Y2GeSiO7 (Pm)
functional: MACE-MPA-0 (machine-learned potential)
cell volume V: 304.3 Å³
number of atoms in the cell: 22

B20 CoSi (P213)
functional: SevenNet-0 (machine-learned potential)
cell volume V (Z = 4): 87.16 Å³

Ir2Cu3Al3 (P-6m2)
functional: SevenNet-l3i5 (machine-learned potential)
unit cell volume (Z = 1): 118.9 Å³
volume per atom: 14.87 Å³

RuRh2Al3 (P-3m1)
functional: PET-OMAD-S (machine-learned potential)
unit cell volume: 78.41 Å³
number of atoms in the cell: 6
volume per atom: 13.07 Å³

TiTa8W2 (C2/m)
functional: r²SCAN
volume of the conventional unit cell (22 atoms): 385.2 Å³

K3YNp2S6 (C2/m)
functional: r2SCAN+rVV10
unit cell volume: 636.5 Å³
number of formula units Z: 2
volume per atom: 26.52 Å³

Cd2HgSeTe2 (Cmc2_1)
functional: r²SCAN
cell volume V: 796.4 Å³
number of formula units Z: 4

Fr2MnCl6 (Fm-3m)
functional: HSE
unit-cell volume: 1200 Å³
number of formula units Z: 4

AuAg2CuIn12 (Pmm2)
functional: GGA-PBEsol
volume of the unit cell (Z = 1): 381.1 Å³

PtCdPb (P-42m)
functional: GGA-PBE
volume of the unit cell (12 atoms): 291.5 Å³

K5H4F (R-3m)
functional: SevenNet-0 (machine-learned potential)
unit-cell volume (hexagonal axes, 30 atoms): 668.6 Å³
volume per atom: 22.29 Å³

LaAgCdP2 (P3m1)
functional: r²SCAN
unit cell volume: 112.7 Å³
number of atoms in the cell: 5

CaCu2SiS4 (I-42m)
functional: SevenNet-0 (machine-learned potential)
cell volume: 316.2 Å³
number of atoms in the cell: 16
volume per atom: 19.76 Å³

Ta4NbW5 (P4/mmm)
functional: HSE
cell volume V: 167.2 Å³
number of atoms in the cell: 10

HfTi4N (C2/c)
functional: r²SCAN
unit cell volume: 379.4 Å³
number of atoms in the cell: 24

AlInO3 (P6_3/mmc)
functional: LDA
volume of the conventional unit cell (10 atoms): 106.3 Å³

Sn2Si4C5Ge (Cm)
functional: r²SCAN
volume of the conventional unit cell: 325.3 Å³
number of formula units Z: 2

delafossite NdCuO2
functional: r²SCAN
volume of the unit cell (hexagonal axes, 12 atoms): 206.5 Å³
volume per atom: 17.21 Å³

Ti2O2(PO4) (C2/m)
functional: r2SCAN+U
unit cell volume (36 atoms): 692.3 Å³

SnMoS5 (Pmn2_1)
functional: GGA-PBEsol
cell volume V: 378.1 Å³
number of atoms in the cell: 14

Mg4HgIn (P4/mmm)
functional: r²SCAN
unit-cell volume: 132.6 Å³
number of atoms in the cell: 6
volume per atom: 22.10 Å³

LaAsO (C2/m)
functional: r²SCAN
unit cell volume: 253.4 Å³
number of formula units Z: 4

MnPdCo3Ni3 (Amm2)
functional: GGA-PBEsol
volume of the conventional unit cell (Z = 2): 179.4 Å³

HfTiC2 (Pmmn)
functional: GGA-PBE
cell volume: 91.79 Å³
number of formula units Z: 2
volume per atom: 11.47 Å³